DFT results

CuZnBS3 (Cc) | DFT (r2SCAN) | volume of the conventional unit cell: 380.2 Å³ | number of atoms in the cell: 24
Ca₂CuAg₃ (Fmmm) | DFT (r2SCAN) | unit cell volume: 1075 Å³ | number of atoms in the cell: 48
Si4SnGe3 (P-43m) | PET-OMat-S (machine-learned potential) | cell volume V: 187.1 Å³ | number of atoms in the cell: 8
MgSnF4 (C2) | r2SCAN+rVV10 | unit cell volume (Z = 4): 329.0 Å³
tetragonal FeTe (P4/nmm) | DFT (r2SCAN) | cell volume V: 106.8 Å³ | number of formula units Z: 2
RuP4 (C2221) | OFR2 | cell volume: 309.3 Å³ | number of atoms in the cell: 20
Na₃Cd₂RuO₆ (C2/m) | DFT (r2SCAN) | conventional cell volume: 294.5 Å³ | number of formula units Z: 2
La₄PdO₈ (Cmmm) | DFT-PBEsol | unit cell volume: 363.4 Å³ | number of formula units Z: 2 | volume per atom: 13.98 Å³
Al₃Pt (Pm3̄m) | MS-B86bl | cell volume V: 60.11 Å³ | number of atoms in the cell: 4 | volume per atom: 15.03 Å³
Li2SnMoO6 (R-3) | PET-OMAD-S (machine-learned potential) | cell volume (hexagonal axes): 315.0 Å³ | number of atoms in the cell: 30
TaNbSi2C4 (P3m1) | MS-PBEl | unit-cell volume (8 atoms): 98.67 Å³
Zn₂AlNO₂ (Cmc2₁) | DFT (r2SCAN) | cell volume (Z = 4): 270.5 Å³
HgGeO₃ (R3̄c) | MACE-MPA-0 (machine-learned potential) | unit cell volume (hexagonal axes, Z = 6): 340.8 Å³
FeNi₃ (Pmmn) | DFT (r2SCAN) | volume of the conventional unit cell: 86.64 Å³ | number of formula units Z: 2
lithium metatitanate (Li₂TiO₃) (C2/c) | MACE-MPA-0 (machine-learned potential) | volume of the unit cell: 215.3 Å³ | number of formula units Z: 4
pyrite-type platinum diantimonide (Pa3̄) | PET-OMat-S (machine-learned potential) | unit cell volume (Z = 4): 280.9 Å³
BeAg₂GeO₄ (I4̄) | DFT (r2SCAN) | cell volume: 188.3 Å³ | number of atoms in the cell: 16
ordered In₀.₅Ga₀.₅As (R3m) | DFT (LDA) | conventional cell volume (hexagonal axes): 598.0 Å³ | number of atoms in the cell: 24 | volume per atom: 24.92 Å³
HgCd₂Zn₂S₅ (R3m) | CHGNet 0.3.0 (machine-learned potential) | volume of the conventional unit cell (hexagonal axes, 30 atoms): 715.4 Å³
Y₃NiPd₂Al₃ (P6̄) | DFT (r2SCAN) | cell volume (9 atoms): 173.8 Å³
tungsten diphosphide (WP₂) (P6₃/mmc) | RPBE | unit cell volume: 102.1 Å³ | number of atoms in the cell: 6 | volume per atom: 17.01 Å³
Sr₈Ti₇O₂₀(O₂)₂ (Aea2) | r2SCAN+U | volume of the unit cell: 1895 Å³ | number of atoms in the cell: 156
MgRh₂Al (Fm3̄m) | DFT (r2SCAN) | unit cell volume (Z = 4): 220.4 Å³
ordered SnSe₀.₅Te₀.₅ (R3̄m) | PET-OMat-S (machine-learned potential) | unit cell volume (hexagonal axes): 362.2 Å³ | number of atoms in the cell: 12
CsZnBi (P4/nmm) | DFT-PBEsol | unit-cell volume: 207.3 Å³ | number of formula units Z: 2
YTeF (P6₃/mmc) | DFT (r2SCAN) | cell volume V: 294.6 Å³ | number of atoms in the cell: 12
Rb₂BiAs (P2₁2₁2₁) | r2SCAN+rVV10 | unit cell volume: 634.1 Å³ | number of atoms in the cell: 16
Fe₅CoGeP₂ (Pm) | DFT (r2SCAN) | conventional cell volume: 105.2 Å³ | number of formula units Z: 1
MgTl₂Se₄ (P4̄2m) | DFT-PBEsol | unit cell volume: 200.6 Å³ | number of formula units Z: 1
Cu₅Ag₃ (Amm2) | r2SCAN+rVV10+SOC | unit-cell volume (16 atoms): 216.2 Å³ | volume per atom: 13.51 Å³
La₄Sc₄PS₁₀Cl (P1) | DFT (r2SCAN) | cell volume: 462.6 Å³ | number of atoms in the cell: 20
SrNi3Sb2As (P42/mmc) | DFT (r2SCAN) | unit-cell volume (14 atoms): 306.0 Å³